## orthorhombic MnLaO3 in No. 62
DFT (r2SCAN) results
unit cell volume: 240.4 Å³
number of atoms in the cell: 20
volume per atom: 12.02 Å³

## tetragonal RhCs2H5 in No. 123
DFT (r2SCAN) results
conventional cell volume (Z = 1): 160.8 Å³

## monoclinic PtO7N2 in No. 11
r2SCAN+rVV10 results
volume of the conventional unit cell (Z = 2): 236.6 Å³
volume per atom: 11.83 Å³

## trigonal MnCr2 in No. 164
MEAM (force field) results
unit cell volume (3 atoms): 36.51 Å³
volume per atom: 12.17 Å³